Computed values

According to r²SCAN+rVV10, a tetragonal BaTiO3(110)/BiFeO3(11-20) stack has a work of separation of 2.63 J/m², a shortest distance across of 1.93 Å and an interface dipole of -0.84 eV. According to r²SCAN+rVV10, a film of Al(001) on FeSi-structured CoSi(110) (remark: this method failed its lab check) has a work of separation of 2.59 J/m², a work of adhesion (at most twice the metal's surface energy) of 2.39 J/m² and a contact angle of 0 degrees. At the r²SCAN+rVV10 level, a Sc2O3(110)/BeTe(110) stack shows a work of separation of 0.673 J/m², a shortest distance across of 1.49 Å and an interface dipole of -1.36 eV. According to r²SCAN+rVV10, a CrO2(110)/TiO2(110) (P42/mnm) stack, coincidence cell 2 (remark: this method failed a lab check: work of separation) has a work of separation of 2.20 J/m². At the r²SCAN+rVV10 level, I4/mmm Ca4Sb2O(001) on F-43m ScPtSb(100) shows a work of separation of 1.56 J/m², a shortest distance across of 2.92 Å and an interface dipole of -1.54 eV. At the r²SCAN+rVV10 level, a ferroelectric orthorhombic HfO2(110)/SrZrN2(10-14) stack shows a work of separation of 2.10 J/m², a shortest distance across of 2.10 Å and an interface dipole of 1.30 eV. According to r²SCAN+rVV10, P63mc AlN(0001)A on Pnma CaSc2O4(100), fit 2 has a work of separation of 1.95 J/m², a shortest distance across of 1.80 Å and an interface dipole of 1.06 eV. At the r²SCAN+rVV10 level, Fm-3m SrS(100) on P63/mmc BN(0001) shows a work of separation of 0.33 J/m², a shortest distance across of 3.41 Å and an interface dipole of 0.26 eV. At the r²SCAN+rVV10 level, a DyCl3(001)/GaAs(100) stack shows a work of separation of 0.174 J/m², a shortest distance across of 3.05 Å and an interface dipole of -0.455 eV. According to r²SCAN+rVV10, Pd(001) on NaTaO3(001) (orthorhombic perovskite structure) (remark: this method failed a lab check: a work of adhesion's change between two substrates) has a work of separation of 1.18 J/m², a work of adhesion (at most twice the metal's surface energy) of 1.18 J/m² and a contact angle of 116 degrees. According to r²SCAN+rVV10, Fm-3m VN(100) on P6/mmm SrAg5(0001), fit 2 has a work of separation of 1.42 J/m², a shortest distance across of 2.34 Å and a contact potential of 0.0220 eV. According to r²SCAN+rVV10, an Al(100)/RbAlF4(001) stack (remark: this method failed a lab check: work of separation) has a work of separation of 0.130 J/m².